Calculated properties

Ba5Sn3 (I4/mcm, no. 140), valence-band holes by HSE06 + spin-orbit coupling => S (900 K, doping 1e+18 cm⁻³) 28 uV/K, S (900 K, doping 1e+19 cm⁻³) 30 uV/K, S (900 K, doping 1e+20 cm⁻³) 45 uV/K, S (900 K, doping 1e+21 cm⁻³) 35 uV/K
SrPdF4 (I4/mcm, no. 140), electrons as charge carriers by r2SCAN + spin-orbit coupling => S (900 K, doping 1e+18 cm⁻³) -795 uV/K, S (900 K, doping 1e+19 cm⁻³) -598 uV/K, S (900 K, doping 1e+20 cm⁻³) -400 uV/K, S (900 K, doping 1e+21 cm⁻³) -205 uV/K